r²SCAN+rVV10 gives ordered Cs0.5K1.5NaBi (space group P3m1) a Cs-site Vzz of -3.48 ×10²¹ V/m², a ηQ(Cs) of 0.00, a Cs NQCC (absolute value) of 0.289 MHz and a highest pure quadrupole resonance frequency of cesium of 0.062 MHz. r2SCAN predicts that LiUO2(BO3) (space group P2_1/c) has a Li-site Vzz of 0.066 ×10²¹ V/m², a ηQ(Li) of 0.97, a Li NQCC (absolute value) of 0.063 MHz, a highest pure quadrupole resonance frequency of lithium of 0.036 MHz, a U-site Vzz of 95.1 ×10²¹ V/m² and a ηQ(U) of 0.23. r2SCAN gives RbUO3Br (space group P21/m) a Br-site Vzz of -12.1 ×10²¹ V/m², a ηQ(Br) of 0.13, a Br NQCC (absolute value) of 90.7 MHz and a highest pure quadrupole resonance frequency of bromine of 45.5 MHz. r²SCAN+rVV10 predicts that C6H20BGaO (space group P-1) has a Ga-site Vzz of -26.3 ×10²¹ V/m², a ηQ(Ga) of 0.50, a Ga NQCC (absolute value) of 109 MHz, a highest pure quadrupole resonance frequency of gallium of 56.7 MHz, a B-site Vzz of -1.09 ×10²¹ V/m² and a ηQ(B) of 0.95. r2SCAN gives Zn3(PO4)2 (space group P-1) a P-site Vzz of -1.73 ×10²¹ V/m² and a ηQ(P) of 0.13. r²SCAN+rVV10 predicts that ordered Ta0.25Nb0.75Se2 (space group Pm) has a Ta-site Vzz of -18.8 ×10²¹ V/m², a ηQ(Ta) of 0.11, a Ta NQCC (absolute value) of 1442 MHz and a highest pure quadrupole resonance frequency of tantalum of 309 MHz. r2SCAN predicts that Hf2Ni3Ag (space group P4mm) has an Ag-site Vzz of -4.22 ×10²¹ V/m² and a ηQ(Ag) of 0.00. r2SCAN predicts that Pd2RhS4 (space group Imma) has a Rh-site Vzz of -4.33 ×10²¹ V/m² and a ηQ(Rh) of 0.18. r2SCAN gives GdH3 (space group P63/mmc) a Gd-site Vzz of 8.67 ×10²¹ V/m², a ηQ(Gd) of 0.01, a Gd NQCC (absolute value) of 266 MHz and a highest pure quadrupole resonance frequency of gadolinium of 133 MHz. r2SCAN gives Hf2RhZn (space group P4/mmm) a Hf-site Vzz of -1.68 ×10²¹ V/m², a ηQ(Hf) of 0.00, a Hf NQCC (absolute value) of 137 MHz, a highest pure quadrupole resonance frequency of hafnium of 29.4 MHz, a Rh-site Vzz of -5.73 ×10²¹ V/m² and a ηQ(Rh) of 0.00. r2SCAN predicts that Pt6AgSb (space group Fm-3m) has an Ag-site Vzz of 0.00 ×10²¹ V/m² and a Sb-site Vzz of 0.00 ×10²¹ V/m². r²SCAN+rVV10 gives ordered Cs0.125Rb0.375K0.5Br (space group R-3m) a Cs-site Vzz of -2.06 ×10²¹ V/m², a ηQ(Cs) of 0.00, a Cs NQCC (absolute value) of 0.171 MHz, a highest pure quadrupole resonance frequency of cesium of 0.037 MHz, a Rb-site Vzz of -1.31 ×10²¹ V/m² and a ηQ(Rb) of 0.56. r2SCAN predicts that Pd4Zn (space group R-3m) has a Zn-site Vzz of -6.05 ×10²¹ V/m², a ηQ(Zn) of 0.00, a Zn NQCC (absolute value) of 17.9 MHz and a highest pure quadrupole resonance frequency of zinc of 5.36 MHz. r2SCAN gives La2Au4InAl3 (space group P-4m2) a La-site Vzz of 6.13 ×10²¹ V/m², a ηQ(La) of 0.12, a La NQCC (absolute value) of 30.5 MHz, a highest pure quadrupole resonance frequency of lanthanum of 6.53 MHz, an In-site Vzz of -4.12 ×10²¹ V/m² and a ηQ(In) of 0.00. r2SCAN predicts that MoNi14Rh (space group Amm2) has a Mo-site Vzz of -2.65 ×10²¹ V/m², a ηQ(Mo) of 0.55, a Mo NQCC (absolute value) of 1.41 MHz, a highest pure quadrupole resonance frequency of molybdenum of 0.402 MHz, a Rh-site Vzz of 9.67 ×10²¹ V/m² and a ηQ(Rh) of 0.07. r2SCAN predicts that LaAgAu4 (space group F-43m) has a La-site Vzz of 0.00 ×10²¹ V/m² and an Ag-site Vzz of 0.00 ×10²¹ V/m². r2SCAN predicts that Ta2Rh5Ga (space group Pbam) has a Ta-site Vzz of -5.33 ×10²¹ V/m², a ηQ(Ta) of 0.35, a Ta NQCC (absolute value) of 409 MHz, a highest pure quadrupole resonance frequency of tantalum of 86.5 MHz, a Ga-site Vzz of 4.30 ×10²¹ V/m² and a ηQ(Ga) of 0.21. r2SCAN gives NbV3Ga2C2 (space group P3m1) a Nb-site Vzz of 5.81 ×10²¹ V/m², a ηQ(Nb) of 0.00, a Nb NQCC (absolute value) of 44.9 MHz and a highest pure quadrupole resonance frequency of niobium of 7.49 MHz. r²SCAN+rVV10 gives KTaI3Cl3 (space group R3m) a K-site Vzz of 0.27 ×10²¹ V/m², a ηQ(K) of 0.00, a K NQCC (absolute value) of 0.397 MHz, a highest pure quadrupole resonance frequency of potassium of 0.198 MHz, a Ta-site Vzz of 0.008 ×10²¹ V/m² and a ηQ(Ta) of 0.00. r²SCAN+rVV10 gives ordered In0.2Al0.8Sb (space group Imm2) an In-site Vzz of 1.03 ×10²¹ V/m², a ηQ(In) of 0.92, an In NQCC (absolute value) of 19.2 MHz and a highest pure quadrupole resonance frequency of indium of 2.97 MHz. r²SCAN+rVV10 predicts that ordered Cd0.8Zn0.2Te (space group R3m) has a Zn-site Vzz of -0.83 ×10²¹ V/m², a ηQ(Zn) of 0.00, a Zn NQCC (absolute value) of 2.45 MHz and a highest pure quadrupole resonance frequency of zinc of 0.734 MHz. r2SCAN gives YMgGa (space group P63/mmc) an Y-site Vzz of -3.94 ×10²¹ V/m², a ηQ(Y) of 0.00, a Mg-site Vzz of -0.01 ×10²¹ V/m², a Ga-site Vzz of -3.27 ×10²¹ V/m², a ηQ(Ga) of 0.00 and a Ga NQCC (absolute value) of 13.5 MHz. r²SCAN+rVV10 gives RbCd3Br7 (space group C2/m) a Rb-site Vzz of 3.62 ×10²¹ V/m², a ηQ(Rb) of 0.63, a Rb NQCC (absolute value) of 11.7 MHz and a highest pure quadrupole resonance frequency of rubidium of 6.21 MHz. r2SCAN predicts that Sc2Mg2CuAu2Zn (space group P-4m2) has a Zn-site Vzz of -0.06 ×10²¹ V/m², a ηQ(Zn) of 0.00, a Zn NQCC (absolute value) of 0.181 MHz and a highest pure quadrupole resonance frequency of zinc of 0.054 MHz.